{"formula": "Cu5Ag4O10", "sg": "P-1", "xc": "r2SCAN+DMFT at 600 K", "minimum of the magnetic-ion character at the VBM and at the CBM (DMFT, 0 if gapless or if the gap is set by a wide band) [%]": 0.00}
{"formula": "Ga3V4Nb", "sg": "Im-3m", "case": "double counting: fixed, bands: pbesol, kelvin: 600", "xc": "PBEsol+DMFT at 600 K with a fixed double counting", "minimum of the magnetic-ion character at the VBM and at the CBM (DMFT, 0 if gapless or if the gap is set by a wide band) [%]": 0.00}
{"formula": "InNiPt2", "sg": "Cmcm", "xc": "PBEsol+DMFT at 600 K with a fixed double counting", "minimum of the magnetic-ion character at the VBM and at the CBM (DMFT, 0 if gapless or if the gap is set by a wide band) [%]": 0.00}
{"formula": "Ti2Ba2O5", "sg": "P4/mmm", "xc": "r2SCAN+DMFT at 600 K", "minimum of the magnetic-ion character at the VBM and at the CBM (DMFT, 0 if gapless or if the gap is set by a wide band) [%]": 0.00}
{"formula": "SnMnF4", "sg": "P-1", "xc": "PBEsol+DMFT at 600 K", "minimum of the magnetic-ion character at the VBM and at the CBM (DMFT, 0 if gapless or if the gap is set by a wide band) [%]": 1}
{"formula": "L12 AlFe3", "sg": "Pm-3m", "xc": "PBEsol+DMFT at 600 K with a fixed double counting", "minimum of the magnetic-ion character at the VBM and at the CBM (DMFT, 0 if gapless or if the gap is set by a wide band) [%]": 0.00, "DMFT average long-lived local moment per Fe atom [μB]": 1.65}
{"formula": "NaFe4N4", "sg": "R-3m", "xc": "r2SCAN+DMFT at 600 K with a fixed double counting", "minimum of the magnetic-ion character at the VBM and at the CBM (DMFT, 0 if gapless or if the gap is set by a wide band) [%]": 0.00}
{"formula": "Be16CoFe3Si4", "sg": "P-43m", "case": "double counting: fixed, bands: pbesol, kelvin: 600", "xc": "PBEsol+DMFT at 600 K with a fixed double counting", "minimum of the magnetic-ion character at the VBM and at the CBM (DMFT, 0 if gapless or if the gap is set by a wide band) [%]": 0.00}
{"formula": "TiHf2N3", "sg": "I4/mmm", "xc": "r2SCAN+DMFT at 600 K", "minimum of the magnetic-ion character at the VBM and at the CBM (DMFT, 0 if gapless or if the gap is set by a wide band) [%]": 0.00}
{"formula": "V2YNaO6", "sg": "Pmc2_1", "case": "double counting: following, bands: r2scan, kelvin: 600", "xc": "r2SCAN+DMFT at 600 K", "minimum of the magnetic-ion character at the VBM and at the CBM (DMFT, 0 if gapless or if the gap is set by a wide band) [%]": 0.00}
{"formula": "AlMn3Ti2", "sg": "P6_3/mmc", "case": "double counting: fixed, bands: pbesol, kelvin: 600", "xc": "PBEsol+DMFT at 600 K with a fixed double counting", "minimum of the magnetic-ion character at the VBM and at the CBM (DMFT, 0 if gapless or if the gap is set by a wide band) [%]": 0.00}
{"formula": "MnBa2O4", "sg": "I4/mmm", "case": "double counting: following, kelvin: 600", "xc": "r2SCAN+DMFT at 600 K", "minimum of the magnetic-ion character at the VBM and at the CBM (DMFT, 0 if gapless or if the gap is set by a wide band) [%]": 55}
{"formula": "Mo8Co3N12", "sg": "P-31m", "case": "j: 1.25, double counting: fixed, bands: r2scan, kelvin: 600", "xc": "r2SCAN+DMFT at 600 K with J = 1.25 eV and a fixed double counting", "minimum of the magnetic-ion character at the VBM and at the CBM (DMFT, 0 if gapless or if the gap is set by a wide band) [%]": 0.00}
{"formula": "ZnPd4Co4", "sg": "I4/mmm", "case": "double counting: fixed, bands: pbesol, kelvin: 600", "xc": "PBEsol+DMFT at 600 K with a fixed double counting", "minimum of the magnetic-ion character at the VBM and at the CBM (DMFT, 0 if gapless or if the gap is set by a wide band) [%]": 0.00}
{"formula": "GaCo4", "sg": "R-3m", "xc": "PBEsol+DMFT at 600 K with a fixed double counting", "minimum of the magnetic-ion character at the VBM and at the CBM (DMFT, 0 if gapless or if the gap is set by a wide band) [%]": 0.00}
{"formula": "CoY", "sg": "Pnma", "case": "double counting: fixed, bands: pbesol, kelvin: 600", "xc": "PBEsol+DMFT at 600 K with a fixed double counting", "minimum of the magnetic-ion character at the VBM and at the CBM (DMFT, 0 if gapless or if the gap is set by a wide band) [%]": 0.00}
{"formula": "NiCoY", "sg": "Imma", "xc": "PBEsol+DMFT at 600 K with a fixed double counting", "minimum of the magnetic-ion character at the VBM and at the CBM (DMFT, 0 if gapless or if the gap is set by a wide band) [%]": 0.00, "DMFT average long-lived local moment per Co atom [μB]": 0.48}
{"formula": "Fe3B2", "sg": "P4/mbm", "xc": "PBEsol+DMFT at 600 K with a fixed double counting", "minimum of the magnetic-ion character at the VBM and at the CBM (DMFT, 0 if gapless or if the gap is set by a wide band) [%]": 0.00, "DMFT average long-lived local moment per Fe atom [μB]": 1.20}
{"formula": "NiLiN", "sg": "Pmc2_1", "case": "double counting: fixed, bands: r2scan, kelvin: 600", "xc": "r2SCAN+DMFT at 600 K with a fixed double counting", "minimum of the magnetic-ion character at the VBM and at the CBM (DMFT, 0 if gapless or if the gap is set by a wide band) [%]": 0.00}
{"formula": "Co21Ga2B6", "sg": "Fm-3m", "case": "double counting: fixed, bands: r2scan, kelvin: 300", "xc": "r2SCAN+DMFT at 300 K with a fixed double counting", "minimum of the magnetic-ion character at the VBM and at the CBM (DMFT, 0 if gapless or if the gap is set by a wide band) [%]": 0.00}
{"formula": "TiZn2In", "sg": "P4/mmm", "xc": "PBEsol+DMFT at 600 K with a fixed double counting", "minimum of the magnetic-ion character at the VBM and at the CBM (DMFT, 0 if gapless or if the gap is set by a wide band) [%]": 0.00}
{"formula": "Mo3VS8", "sg": "P-6m2", "case": "j: 0.0, double counting: fixed, bands: r2scan, kelvin: 600", "xc": "r2SCAN+DMFT at 600 K with J = 0 eV and a fixed double counting", "minimum of the magnetic-ion character at the VBM and at the CBM (DMFT, 0 if gapless or if the gap is set by a wide band) [%]": 0.00}
{"formula": "V3BaO8", "sg": "P2_1/m", "xc": "PBEsol+DMFT at 600 K", "minimum of the magnetic-ion character at the VBM and at the CBM (DMFT, 0 if gapless or if the gap is set by a wide band) [%]": 44}
{"formula": "β-MoB", "sg": "Cmcm", "xc": "r2SCAN+DMFT at 600 K with a fixed double counting", "minimum of the magnetic-ion character at the VBM and at the CBM (DMFT, 0 if gapless or if the gap is set by a wide band) [%]": 0.00}